{"formula": "W2Mo2S5Se3", "sg": "Pm", "xc": "PET-OMat-S+D3(BJ) (machine-learned potential)", "volume of the conventional unit cell [Å³]": 221.8, "number of atoms in the cell": 12}
{"formula": "LuSc3In2F14", "sg": "Imm2", "xc": "PET-MAD-S 1.6 (machine-learned potential)", "cell volume V (Z = 2) [Å³]": 588.1}
{"formula": "AlInN2", "sg": "P-6m2", "xc": "vdW-DF-cx", "unit cell volume [Å³]": 69.40, "number of formula units Z": 1}
{"formula": "orthorhombic Zr2TiGeO8", "sg": "Pmmm", "xc": "WC", "volume of the unit cell (12 atoms) [Å³]": 136.9, "volume per atom [Å³]": 11.41}
{"formula": "cubic MgSc3O", "sg": "Pm-3m", "xc": "DFT (PBEsol)", "volume of the conventional unit cell [Å³]": 87.63, "number of atoms in the cell": 5}
{"formula": "tetragonal SrCuGe", "sg": "I41md", "xc": "r2SCAN+SOC", "unit-cell volume (12 atoms) [Å³]": 274.8}
{"formula": "KNaH4N2", "sg": "Pm", "xc": "DFT-LDA", "unit cell volume (8 atoms) [Å³]": 85.88, "volume per atom [Å³]": 10.74}
{"formula": "monoclinic Sr4U2O9", "sg": "P21/c", "xc": "r2SCAN+U", "volume of the conventional unit cell [Å³]": 962.4, "number of atoms in the cell": 60}
{"formula": "trigonal CdHg3S4", "sg": "P3m1", "xc": "Stillinger-Weber (force field)", "unit cell volume (8 atoms) [Å³]": 200.4}
{"formula": "monoclinic InGaSc4N6", "sg": "Cm", "xc": "r2SCAN meta-GGA", "unit cell volume (24 atoms) [Å³]": 319.5}
{"formula": "zinc blende SiGe", "sg": "F-43m", "xc": "GFN1-xTB (tight binding)", "unit cell volume [Å³]": 185.2, "number of formula units Z": 4}
{"formula": "monoclinic LiLaCoCu", "sg": "C2", "xc": "HSE06 hybrid DFT", "unit cell volume (Z = 2) [Å³]": 151.4}
{"formula": "trigonal In2Ga2As3Sb", "sg": "P3m1", "xc": "GFN1-xTB (tight binding)", "conventional cell volume [Å³]": 212.6, "number of formula units Z": 1}
{"formula": "hexagonal Nb2FeCo3", "sg": "P63/mmc", "xc": "r2SCAN meta-GGA", "unit cell volume (12 atoms) [Å³]": 157.6}
{"formula": "hcp zirconium", "xc": "DFT-LDA", "unit cell volume [Å³]": 43.29, "number of atoms in the cell": 2}
{"formula": "trigonal InGa2PSb2", "sg": "P3m1", "xc": "DFT (PBEsol)", "cell volume [Å³]": 164.8, "number of atoms in the cell": 6, "volume per atom [Å³]": 27.47}